Computed values

crystal & space group & system & method & remark & result \\
\hline
Ba1 Mg1 O2 & P3121, no. 152 & - & r2SCAN & - & average Bader charge of Ba 1.50 e; average Bader charge of Mg 1.72 e; average Bader charge of O -1.61 e \\
MgF2 (110) on a Zn2SnO4 (001) [spinel (100)] substrate & - & - & r²SCAN+rVV10 with HSE06 band edges & - & valence band offset ΔEv (positive if lower in Zn2SnO4) -3.27 eV; conduction band offset ΔEc (positive if lower in Zn2SnO4) 3.54 eV \\
Pt1 Si3 & R-3m, no. 166 & - & r2SCAN & - & calculated band gap Eg 0.00 eV \\
Ba2 Ir3 O12 Sr1 & Cm, no. 8 & - & r2SCAN & - & DOS at the Fermi level 0.35 per eV per atom \\
Co2 Ir1 & P6/mmm, no. 191 & - & r2SCAN & - & Js 1.49 T; spin polarization at the Fermi level -24 % \\
Al (100)/Sr2ZnN2 (001) stack, coincidence cell 2 & - & - & r²SCAN+rVV10 & this method failed a lab check: work of separation & work per unit area to separate the interface into two free surfaces 1.48 J/m2 \\
Br2 F1 Tl1 V1 & P4/mmm, no. 123 & - & r²SCAN+U+rVV10 & - & magnitude of ms(V) with SOC 2.19 Bohr magnetons \\
Al2 Ba1 Ir1 Mg1 & P4/mmm, no. 123 & - & r2SCAN & - & single-crystal elastic constant C11 205 GPa; single-crystal elastic constant C12 14.5 GPa; single-crystal elastic constant C13 13.2 GPa; single-crystal elastic constant C33 161 GPa; single-crystal elastic constant C44 27.4 GPa; single-crystal elastic constant C66 29.3 GPa \\
gadolinium pyrogermanate (Gd2Ge2O7) & C2/m, no. 12 & - & r²SCAN+SOC & - & net magnetization 1.27 μB per atom \\
Ge2 K6 O7 & P21/c, no. 14 & - & r2SCAN & - & largest component of the Pockels tensor 0.00 pm/V; maximum n³r 0.00 pm/V; max. EO figure of merit n³r/εr (εr parallel to the field) 0.00 pm/V \\
WPd9Zn2 & P4/mmm & - & r2SCAN & - & formation enthalpy -0.26 eV atom⁻¹ \\
La1 Pt1 Rh3 Sb1 Te3 Y3 & Amm2, no. 38 & (124) surface & r2SCAN & may be polar & γ_surf 0.97 J/m2 \\
CsDyS2 & P63/mmc & holes & HSE06 & - & S at carrier concentration 1e+18 cm⁻³ and T = 600 K 699 μV K⁻¹; S at carrier concentration 1e+19 cm⁻³ and T = 600 K 501 μV K⁻¹; S at carrier concentration 1e+20 cm⁻³ and T = 600 K 304 μV K⁻¹; S at carrier concentration 1e+21 cm⁻³ and T = 600 K 127 μV K⁻¹ \\
Mg1 O6 Pu1 Ra2 & Fm-3m, no. 225 & - & r2SCAN & - & energy above the ground-state hull 0.0 meV per atom; cohesion energy 5.46 eV atom⁻¹; D_calc 8.95 g cm⁻³; DFT+SOC formation energy -3.013 eV atom⁻¹ \\
Zr2CuGa3 & Cm & (40-1) surface & r2SCAN & - & γ_surf 1.74 J/m2 \\
Hf2 Nb1 S10 Zr2 & P3m1, no. 156 & - & PBEsol+DMFT & - & calculated band gap Eg 0.00 eV \\
amorphous C76H14B10 at 1.926 g/cm³ & - & - & r²SCAN+rVV10 & a learned potential made the glass & modulus of elasticity in tension 181.398 GPa; average CN 3.147; bond length averaged over all bonds 1.465 Å; formation energy 0.359 eV atom⁻¹; calculated pressure 0.537 GPa \\
N3 Sc1 W1 & P21/m, no. 11 & - & r2SCAN & - & 1D u_rms(Sc) at 0 K 0.041 Å; 1D u_rms(W) at 0 K 0.026 Å; 1D u_rms(N) at 0 K 0.054 Å \\
C4 Ni3 O12 Sr1 & R32, no. 155 & - & r²SCAN+U & - & formation enthalpy -1.73 eV atom⁻¹ \\
C6H15N3O7 & C2/c, no. 15 & - & r²SCAN+rVV10 shifted to the HSE06 gap & - & threshold energy for direct absorption of 1 per micrometer 6.02 eV; calculated absorption onset relative to the band gap 0.36 eV; threshold energy for direct absorption of 10 per micrometer 7.02 eV; linear absorption coefficient (direct transitions, 589 nm) 0.00 per μm; ideal PCE at 0.5 μm absorber thickness (direct transitions only) 0.0 % \\
YOI/HfS2 vdW heterojunction & - & - & HSE06 with r²SCAN's spin-orbit shift & - & calculated bandgap of HfS2 2.01 eV; calculated bandgap of YOI 4.44 eV \\
Al2 Fe1 Mn1 Rh2 Ti2 & P-4m2, no. 115 & Fe_Mn× defect, supercell size: 32 atoms, reference: pure elements & SevenNet-0 (machine-learned potential) & - & formation energy -0.31 eV \\
Bi1 Si1 Te3 & P-31m, no. 162 & - & r²SCAN+rVV10 & - & zz component of the Bi electric-field-gradient tensor in its principal axis system 7.64 ×10²¹ V/m²; EFG asymmetry (Bi) 0.00; magnitude of the Bi quadrupole coupling constant 78.0 MHz; highest-frequency Bi NQR line 13.0 MHz; zz component of the Si electric-field-gradient tensor in its principal axis system -2.66 ×10²¹ V/m²; EFG asymmetry (Si) 0.00 \\
Mg1 Ni1 Sn4 & I4/mcm, no. 140 & - & r2SCAN & - & unscreened free-carrier plasma energy ħω_p 5.31 eV; unscreened plasma energy (minimum over polarisation directions) 4.67 eV; lowest volume plasmon energy Ep 14.01 eV; −Re(ε)/Im(ε) at a wavelength of 633 nm 0.20; solar absorptivity of the opaque material 30 %; light transmittance τv of a 10 nm layer 11 % \\